DFT results

Calculations on C₂CoSc (P4/nmm) with DFT (r2SCAN) yield an energy above the ground-state hull of 9 meV atom⁻¹, a cohesive energy of the solid of 6.34 eV per atom, a N(E_F) of 0.11 per eV per atom, a Sommerfeld parameter γ from the bare DOS at E_F of 1.08 mJ/(mol K²) and a crystallographic density D_x of 5.31 g/cm³.